Simulation summary

Crystal & Symmetry & Case & Theory & Result \\
\hline
NiMgSi & P4/nmm, No. 129 & - & PET-OMAD-S (machine-learned potential) & lowest optical-branch frequency at the BZ center (negative for an imaginary mode) 145.9 cm⁻¹; linear CTE α_avg (300 K) 16.33 ×10⁻⁶ K⁻¹; Grüneisen constant γ at 300 K 1.724; heat capacity at constant pressure (300 K) 69.06 J/(mol K); third-law entropy at 298.15 K 80.52 J/(mol K) \\
Ba2MoO4 & I4/mmm & (001) surface, 6.7 Å film & PBEsol+DMFT & electronic specific heat coefficient 18.431 mJ/(mol K²) \\
AuCsS & Cmcm, No. 63 & - & PET-OMAD-S (machine-learned potential) & lowest optical-branch frequency at the BZ center (negative for an imaginary mode) 29.83 cm⁻¹; linear CTE α_avg (300 K) 39.86 ×10⁻⁶ K⁻¹; Grüneisen constant γ at 300 K 1.389; heat capacity at constant pressure (300 K) 74.79 J/(mol K); third-law entropy at 298.15 K 148.71 J/(mol K) \\
Zr9Re4B & P63/mmc & - & DFT (r2SCAN) & energy above hull (E_hull) 12 meV/atom; cohesive energy per atom 6.56 eV atom⁻¹; Fermi-level density of states 0.67 per eV per atom; unenhanced Sommerfeld coefficient γ 22.1 mJ/(mol K²); calculated density 9.67 g/cm3; SOC-corrected formation energy -0.302 eV atom⁻¹ \\
Hf2Mn & Fd-3m & - & DFT (r2SCAN) & energy above hull (E_hull) 37 meV/atom; cohesive energy per atom 5.38 eV atom⁻¹; Fermi-level density of states 0.71 per eV per atom; unenhanced Sommerfeld coefficient γ 4.98 mJ/(mol K²); calculated density 11.91 g/cm3; SOC-corrected formation energy -0.064 eV atom⁻¹ \\
InIrO4 & P21/c & - & DFT (r2SCAN) & C_V,m at 50 K 16.8 J/(mol K); C_V,m at 100 K 45.0 J/(mol K); C_V,m at 200 K 86.4 J/(mol K); C_V,m at 298 K 111.0 J/(mol K); C_V,m at 600 K 137.4 J/(mol K); C_V,m at 1000 K 145.2 J/(mol K) \\
CoO2 & C2/m, No. 12 & - & r2SCAN+U+rVV10 & C_V,m at 50 K 3.9 J/(mol K); C_V,m at 100 K 12.3 J/(mol K); C_V,m at 200 K 34.2 J/(mol K); C_V,m at 298 K 50.1 J/(mol K); C_V,m at 600 K 67.2 J/(mol K); C_V,m at 1000 K 72.0 J/(mol K) \\
AlAuNiHf & P-3m1, No. 164 & - & PBEsol+DMFT & electronic specific heat coefficient 5.012 mJ/(mol K²) \\